Formula & Space group & Case & experimental value & Functional & Remark & Result \\
\hline
Co$_4$RhAl$_5$ & #123 & - & - & optB88-vdW & doubtful: it includes the strain energy of another functional's geometry & heat of formation -0.7 eV/atom \\
BaPd$_2$In & #62 & - & - & DFT-LDA & - & net spin moment 0.0 μB per atom \\
LiAlI4 & I-4 & - & - & Hartree-Fock+SOC & - & min. optical phonon freq. at Γ (imag. as negative) 23.49 cm⁻¹ \\
VNiRh$_2$ & #166 & - & - & r2SCAN meta-GGA & - & compression modulus 235 GPa \\
GaBr2I & P63/mmc & - & - & HSE06 hybrid DFT & - & calculated electronic band gap 1.8 eV \\
Cs$_2$PdBr$_4$Cl$_2$ & #139 & - & - & r²SCAN+rVV10 & - & density-of-states mass of conduction electrons 1.0 m₀; N$_c$ at 300 K 2.6e+19 per cm³; E$_{CB2}$ − E$_{CB1}$ 0.78 eV; hole effective mass 1.2 m₀; hole density-of-states effective mass 2.7 m₀; N$_v$ at 300 K 1.1e+20 per cm³ \\
Ba$_3$P$_3$I$_2$ & #62 & - & - & r²SCAN+rVV10 & metallic, and in good metals electrons carry most of the heat & ratio of bulk modulus to shear modulus 1.79; speed of sound (longitudinal) 3.49 km/s; shear wave velocity 1.98 km/s; average sound velocity 2.20 km/s; Debye temperature T$_D$ 201 K; lower limit of lattice thermal conductivity 0.39 W/m-K \\
Bi$_2$CdTcO$_6$ & #146 & - & - & r²SCAN shifted to the HSE06 gap & - & refractive index for 589 nm light polarised normal to the c axis 2.64; refractive index for 589 nm light polarised parallel to the c-axis 2.53 \\
HfSnO$_4$ & #119 & - & - & r2SCAN meta-GGA & - & mean atomic volume 14 Å^3/atom \\
Ba$_2$Cu$_2$ThSe$_5$ & #12 & - & - & r²SCAN+rVV10 & - & m$_h$* along b 0.62 m₀; hole band mass in a direction inclined at 6° to [100] 1.2 m₀; hole effective mass m$_h$* at 6° from the (001) normal 3.2 m₀ \\
PbTeO3 & P41 & electrons & - & HSE06+SOC & - & Seebeck coefficient S at T = 900 K and doping concentration 1e+18 cm⁻³ -721 uV/K; Seebeck coefficient S at T = 900 K and doping concentration 1e+19 cm⁻³ -523 uV/K; Seebeck coefficient S at T = 900 K and doping concentration 1e+20 cm⁻³ -326 uV/K; Seebeck coefficient S at T = 900 K and doping concentration 1e+21 cm⁻³ -141 uV/K \\
BaCo$_2$(P$_2$O$_7$)$_2$ & #2 & - & - & r²SCAN+U & - & barium electric field gradient (V$_{zz}$) 14.5 ×10²¹ V/m²; electric field gradient asymmetry η at the barium nucleus 0.62; magnitude of e²qQ/h at the Ba site 82.8 MHz; max. NQR freq. (Ba) 44.0 MHz; cobalt electric field gradient (V$_{zz}$) 21.2 ×10²¹ V/m²; electric field gradient asymmetry η at the cobalt nucleus 0.27 \\
MnSc2Se2S2 & Cm & - & - & r2SCAN meta-GGA & - & heat of formation -1.8 eV/atom \\
Y$_3$Tl & #221 & - & - & PBEsol+SOC & - & electronic density of states near the Fermi level (within about 0.2 eV) 1.433 states/eV per atom \\
Sr(VO)$_2$(PO$_4$)$_2$·4H$_2$O & #9 & - & - & r²SCAN+U & - & single-crystal elastic constant C44 22.6 GPa; single-crystal elastic constant C55 23.2 GPa; single-crystal elastic constant C66 82.3 GPa; single-crystal elastic constant C15 0.8 GPa; single-crystal elastic constant C25 -0.3 GPa; single-crystal elastic constant C35 -1.4 GPa \\
Mg$_{19}$BeSe$_{20}$ & #156 & gap: G0W0, wavelength: 589, thickness: 500 & - & r2SCAN meta-GGA & - & calculated E$_P$ at the smallest direct gap 0.06 eV \\
BaMgAuGa$_2$ & #44 & - & - & r2SCAN meta-GGA & - & DOS(E$_F$) 0.45 per eV per atom \\
BaAl$_5$ & #191 & - & - & DFT (PBEsol) & - & min. optical phonon freq. at Γ (imag. as negative) 89.83 cm⁻¹; phonon-limited in-plane resistivity ρ$_{ab}$ at 300 K 16.17 μΩ·cm; phonon contribution to the c-axis resistivity at 300 K 74.22 μΩ·cm; electron-phonon interaction constant lambda 0.713; electronic mean free path ℓ at 300 K 6.307 nm \\
RhIrGe$_2$ & #31 & - & - & DFT-LDA & - & heat of formation -0.5 eV/atom \\
La$_5$Ge$_2$C$_2$ & #55 & - & - & r2SCAN meta-GGA & may be too low, without LO-TO splitting & phonon cutoff frequency 1244 cm⁻¹ \\
graţianite (Bi$_2$MnS$_4$) & - & - & - & r2SCAN meta-GGA & - & electron effective mass m$_e$* along the b direction 0.23 m₀; electron effective mass along the c axis 0.41 m₀; conduction-band effective mass along the bc-plane normal 1.7 m₀ \\
MgAl$_2$Te$_4$ & #82 & (100) surface, against: water & - & HSE06, as a correction to r²SCAN+rVV10 & about 0.4 eV less on a face of like energy & surface ionization energy (HSE06) 6.69 eV; surface electron affinity χ calculated with HSE06 3.75 eV \\
C$_8$H$_9$BO$_5$ & #2 & - & - & r²SCAN+rVV10 & - & heat of formation -0.6 eV/atom \\
Pd$_4$AuZn$_3$ & #123 & - & - & r2SCAN meta-GGA & - & unscreened Drude plasma energy 6.20 eV; lowest bare plasma energy over all polarisations 5.55 eV; quasi-static Q$_{LSPR}$ (−ε$_1$/ε$_2$) at 633 nm 0.36; solar absorptance of an opaque sample 35 %; T$_{vis}$ of a 10 nm film 29 %; width of the hyperbolic frequency range 0.00 eV \\
Dy$_2$Co(SO$_4$)$_2$(TeO$_3$)$_2$ & #2 & at 300 K & - & r²SCAN+U & - & thermal-conductivity-weighted median phonon group velocity 2.3 km/s \\
W2IrB2 & Immm & - & - & Meep, on r²SCAN & - & contrast for dense lines and spaces on the mask 95.4 %; reticle-induced offset in best focus between two pitches 5.5 nm \\
C40 chromium disilicide & - & (10-10) surface, top layer half a layer of Cr, then 2 Si & - & r2SCAN meta-GGA & - & perpendicular relaxation of the outermost chromium atoms away from the slab's central plane -0.21 Å \\
α-niobium dioxide & - & - & shear modulus = 97.7 GPa (tetragonal, 298 K, Hill average from single-crystal constants, ultrasonic pulse), C11 = 433 GPa (low-temperature phase (distorted rutile), at low temperature), C12 = 93 GPa (low-temperature phase (distorted rutile), single crystal, low temperature), C13 = 171 GPa (single crystal, 293 K), C33 = 388 GPa (single crystal, 293 K) & PET-OMat-S (machine-learned potential) & - & G$_H$ 91.84 GPa; polycrystalline Young's modulus (Hill) 241.6 GPa; C11 429.2 GPa; C12 68.87 GPa; C13 157.6 GPa; C33 337.9 GPa \\
CoAl (cobalt aluminide) & #198 & - & - & MS2 & doubtful: the gap is so narrow that the bands may be crossed or inverted & calculated lowest direct bandgap 0.177 eV \\
AgCu$_2$TaSe$_4$ & #111 & - & - & r2SCAN meta-GGA & - & crystal density 6.09 g/cm3; decomposition energy (negative if stable) -7 meV per atom; atomization energy per atom 4.16 eV/atom \\
Ba$_2$ZrN$_2$ & #164 & - & - & r²SCAN+rVV10 & - & energy barrier for interlayer sliding 0.68 meV Å⁻²; sliding energy barrier (higher value if there are two interlayer gaps) 0.68 meV Å⁻² \\
Ca$_2$CrN$_2$ & #12 & - & - & r2SCAN meta-GGA & - & DOS(E$_F$) 0.16 per eV per atom \\